DFT-r2SCAN gives tetragonal Co2 Sb1 Sn1 Ti2 in P-4m2, no. 115 an elastic shear modulus of 55 GPa and a Young's modulus (Y) of 146 GPa.

r2SCAN, against HSE06's band edges gives Ti on Sn's site in Be2Sn2AsP3 in C2 an acceptor level above the VBM of 1.05 eV, a deepest defect energy level (above the VBM or below the CBM, whichever is closer) of 0.42 eV, a defect-related photoluminescence (PL) peak energy of 0.96 eV and a classical barrier for nonradiative carrier capture of 2.51 eV.

r2SCAN+rVV10 gives monoclinic Hf1 Mo2 O8 in C2/c, no. 15 a net magnetic moment μ of 0.00 Bohr magnetons per atom.

r2SCAN+rVV10 predicts that the (201) surface plane of monoclinic As1 Se4 Te1 in C2/m, no. 12 (top layer a half layer of Te, then Se) has a surface energy of 0.31 J m⁻².